Simulation summary

| Formula | Method | Energy change on substituting a proton for a hole [eV] |
|---|---|---|
| baddeleyite-type hafnium(IV) oxide | derived from the study of a defect (r2SCAN, against HSE06's band edges), and from the study of self-trapping (r2SCAN, with the carrier's self-interaction removed) | -1.34 |